Computed values

r2SCAN+U, harmonic run on Y3Cu8MgO16 (yttrium copper magnesium oxide) in P1, element: Mg finished: ω_upper/ω_lower of the lowest-lying phonon gap (r2SCAN+U, 1 if none) = 1, zero-point vibrational energy (ZPVE) calculated with r2SCAN+U = 66.5 meV/atom, S_vib (298 K, r2SCAN+U) = 512 J/(mol K), r2SCAN+U magnesium phonon band center = 202 cm^-1, average force constant of magnesium (r²SCAN+U) = 64 N/m, one-dimensional root-mean-square displacement of magnesium at 0 K from r2SCAN+U = 0.0615 Å
harmonic phonons (r2SCAN+U, with PBEsol+U's Born charges) run on Na3MoO4 (sodium molybdenum oxide) in Pmn2_1 finished: ω_upper/ω_lower of the lowest-lying phonon gap (r2SCAN+U, 1 if none) = 1.04, zero-point vibrational energy (ZPVE) calculated with r2SCAN+U = 56.7 meV/atom, S_vib (298 K, r2SCAN+U) = 193.6 J/(mol K), C_V at 298 K (harmonic, r²SCAN+U) = 162.4 J/(mol K)
r2SCAN+U, harmonic run on K5Cu3O4 in P-1 finished: ω_upper/ω_lower of the lowest-lying phonon gap (r2SCAN+U, 1 if none) = 1.03, zero-point vibrational energy (ZPVE) calculated with r2SCAN+U = 40.4 meV/atom, S_vib (298 K, r2SCAN+U) = 386 J/(mol K)
harmonic phonons (r2SCAN+U, with PBEsol+U's Born charges) run on NbVO4 (niobium vanadium oxide) in P2_1/c finished: ω_upper/ω_lower of the lowest-lying phonon gap (r2SCAN+U, 1 if none) = 1, zero-point vibrational energy (ZPVE) calculated with r2SCAN+U = 69.8 meV/atom, S_vib (298 K, r2SCAN+U) = 100.2 J/(mol K), C_V at 298 K (harmonic, r²SCAN+U) = 112.8 J/(mol K)
r2SCAN+U, harmonic run on beta-Li2TiO3 finished: ω_upper/ω_lower of the lowest-lying phonon gap (r2SCAN+U, 1 if none) = 1, zero-point vibrational energy (ZPVE) calculated with r2SCAN+U = 72.0 meV/atom, S_vib (298 K, r2SCAN+U) = 92.4 J/(mol K), volumetric specific heat at 298 K from r2SCAN+U harmonic phonons = 3.49 MJ/(m³·K) [lab value: standard entropy = 91.8 J/(mol K) (298.15 K)]
harmonic phonons (r2SCAN+U, with PBEsol+U's Born charges) run on ErCu3FeTi3O12 in R-3, element: Er finished: ω_upper/ω_lower of the lowest-lying phonon gap (r2SCAN+U, 1 if none) = 1.1, zero-point vibrational energy (ZPVE) calculated with r2SCAN+U = 66.3 meV/atom, S_vib (298 K, r2SCAN+U) = 380 J/(mol K), C_V at 298 K (harmonic, r²SCAN+U) = 382 J/(mol K), r2SCAN+U erbium phonon band center = 76 cm^-1, average force constant of erbium (r²SCAN+U) = 109 N/m
harmonic phonons (r2SCAN+U, with PBEsol+U's Born charges) run on BiFe(BO3)2 in R-3 finished: ω_upper/ω_lower of the lowest-lying phonon gap (r2SCAN+U, 1 if none) = 1.28, zero-point vibrational energy (ZPVE) calculated with r2SCAN+U = 92.6 meV/atom, S_vib (298 K, r2SCAN+U) = 173 J/(mol K), C_V at 298 K (harmonic, r²SCAN+U) = 163 J/(mol K)
harmonic phonons (r2SCAN+U, with PBEsol+U's Born charges) run on Ba2CuF6 (barium copper fluoride) in Cmce finished: ω_upper/ω_lower of the lowest-lying phonon gap (r2SCAN+U, 1 if none) = 1.1, zero-point vibrational energy (ZPVE) calculated with r2SCAN+U = 39.3 meV/atom, S_vib (298 K, r2SCAN+U) = 273.6 J/(mol K), C_V at 298 K (harmonic, r²SCAN+U) = 201.6 J/(mol K)